- YCuTe₂ (space group #156), temperature: 600, bands: hse06, doping: 20: r²SCAN's bands fitted to HSE06's (with spin-orbit coupling) band gap (+) or band overlap (−) of the band structure used, in HSE06 with SOC 0.87 eV